DFT results

When Sr2Pt4Zn3Ge in P-4m2 is calculated with DFT (r2SCAN), the density of states at the Fermi level with spin-orbit coupling is 0.43 per eV per atom.

We ran r²SCAN+D3(BJ) on a 2D form of monoclinic Nb₂Mo₃S₇Se₃ in Cm, #8 (1 layer) and found that its energy of cleavage is 0.47 J m⁻².

When orthorhombic LiRhAl₂ (111) in Cmme, #67 is calculated with DFT (PBEsol), the γ_surf is 1.32 J m⁻².

When hexagonal ordered Zr₁.₅Ti₁.₅Ga in P6̄m2, #187 is calculated with BLYP (remark: doubtful: it includes the strain energy of another functional's geometry), the E_form is -0.19 eV/atom.

We ran AM05 on cubic Cs₂TlAlCl₆ in Fm3̄m, #225 (-1.5% biaxial strain in the (111) plane) and found that its calculated energy gap is 3.79 eV.

When orthorhombic Mg₂Ag₇Sn₂Sb in Cmmm, #65 is calculated with DFT (r2SCAN), the volume per atom is 20.2 Å3/atom.

We ran DFT (r2SCAN) on tetragonal Ba₂SrSc₂O₆ in I4/mmm, #139 and found that its rms atomic displacement of barium per Cartesian direction at 0 K is 0.037 angstrom, its rms atomic displacement of strontium per Cartesian direction at 0 K is 0.038 angstrom, its rms atomic displacement of scandium per Cartesian direction at 0 K is 0.039 angstrom and its rms atomic displacement of oxygen per Cartesian direction at 0 K is 0.063 angstrom.

We ran r²SCAN+rVV10 and r²SCAN on tetragonal Ag₂(NH₃)₄SO₄ in P4̄2₁c, #114 and found that its frequency of the most intense IR-active phonon is 3407 cm-1, its integrated IR intensity (strongest peak) is 3157 km/mol, its total IR intensity is 13614 km/mol and its highest polar longitudinal optical phonon frequency is 3444 cm-1.